r2SCAN run on Re5Ga (#65), +3% (100) biaxial strain (remark: without LO-TO splitting) finished: highest phonon wavenumber at q = 0 (without LO–TO splitting) = 200 cm^-1